{"compound": "BaCuGe3", "space_group": "I4mm", "method": "rev-vdW-DF2", "calculated band gap [eV]": 0.00}
{"compound": "TbIG (Tb3Fe5O12)", "method": "DFT (r2SCAN)", "isotropic shear modulus [GPa]": 76.4, "isotropic Poisson's ratio": 0.301, "elastic constant C11 [GPa]": 271, "elastic constant C12 [GPa]": 115, "elastic constant C13 [GPa]": 115, "elastic constant C33 [GPa]": 271}
{"compound": "monoclinic Th4Cm3O14", "space_group": "C2/m", "method": "DFT (r2SCAN)", "mean electron effective mass [electron masses]": 8.40}
{"compound": "tetragonal Sc3IrGa2", "space_group": "P4/mmm", "system": "(100) face, 3 Sc termination above IrGa2 and, on the other side, IrGa2 termination above 3 Sc", "method": "DFT (r2SCAN)", "mean surface energy [J/m²]": 1.87, "mean tensile surface stress averaged over directions [N/m]": 0.7}
{"compound": "tetragonal Y5InSn2", "space_group": "I4/mcm", "method": "DFT (r2SCAN)", "absorption of a small sphere in water (400 to 700 nm) [μm²/μm³]": 21, "absorption of a small sphere in water (700 to 1350 nm) [μm²/μm³]": 6.7}
{"compound": "orthorhombic CsNbSe3", "space_group": "Cmc2_1", "method": "r2SCAN+rVV10", "volume [Å³ per atom]": 30.2}
{"compound": "orthorhombic RhPtZnIn", "space_group": "Pmmm", "method": "DFT (r2SCAN)", "interband ε2 (0.5 eV)": 72, "interband ε2 (0.75 eV)": 50, "interband ε2 (1 eV)": 23, "interband ε2 (1.25 eV)": 19, "interband ε2 (1.5 eV)": 20, "interband ε2 (2 eV)": 16}
{"compound": "B5CN4", "space_group": "Immm", "system": "spin-orbit: if heavy", "method": "isotropic Eliashberg theory in r2SCAN", "superconducting temperature by isotropic Eliashberg theory in r2SCAN, with any correction for spin-orbit coupling [K]": 0.0}
{"compound": "monoclinic Pb2Sn3O8", "space_group": "C2/m", "method": "DFT (r2SCAN)", "volume [Å³ per atom]": 15.7}
{"compound": "kagome FeSn", "space_group": "P6/mmm", "method": "DFT (r2SCAN)", "largest atomic moment [μB]": 2.60, "magnetisation [T]": 0.76, "size of the spin polarisation at Fermi level [%]": 7, "lead of parallel spins over the best other order [meV per magnetic atom]": 12.3, "measured": "ordered moment 1.5 μB (hexagonal, for Fe, neutron diffraction)"}
{"compound": "cubic Ti4Ir7Si6", "space_group": "Im-3m", "method": "DFT (r2SCAN)", "states at the Fermi level [per eV per atom]": 0.28}
{"compound": "orthorhombic Sc2HfCo", "space_group": "Pnma", "method": "DFT (r2SCAN)", "volume [Å³ per atom]": 19.9}
{"compound": "Ca2YbAsCl3", "space_group": "P4/mmm", "method": "hybrid DFT (HSE06)", "calculated least direct gap [eV]": 1.80, "calculated band gap with spin-orbit coupling [eV]": 1.39, "calculated least direct gap with spin-orbit coupling [eV]": 1.39}
{"compound": "In4AsP3", "space_group": "P-43m", "system": "O on P's site", "method": "r2SCAN+rVV10 with HSE06 band edges", "emission width at 300 K (hole capture at charge 0) [eV]": 0.21}
{"compound": "orthorhombic Ca2NiPtZn", "space_group": "Imm2", "method": "DFT (r2SCAN)", "remark": "metallic, and in good metals electrons carry most of the heat", "bulk over shear modulus": 2.28, "longitudinal sound speed [km/s]": 4.27, "transverse sound speed [km/s]": 2.25, "mean sound speed [km/s]": 2.51, "Debye temperature [K]": 276, "minimum lattice thermal conductivity [W/(m K)]": 0.66}
{"compound": "Cs3Bi", "space_group": "Fm-3m", "method": "HSE06 + spin-orbit coupling", "undoped carriers of each sign (300 K) [per cm³]": 2.5e+14, "undoped carriers of each sign (600 K) [per cm³]": 1.4e+17, "undoped carriers of each sign (900 K) [per cm³]": 1.6e+18}